Calculated properties

Task: estimate the r²SCAN+U result for CaMoF5 [#15].
Answer: Curie Weiss temperature -0.084 K

Q: What does r2SCAN give for Ti2NbAuN [P4/mmm]?
A: The Curie Weiss temperature is 175 K.

Task: estimate the r2SCAN result for Ti4Sb [#74].
Answer: Curie Weiss temperature 47 K

Q: What does r2SCAN give for TlPdTc2O8 [#2]?
A: The Curie Weiss temperature is -148 K.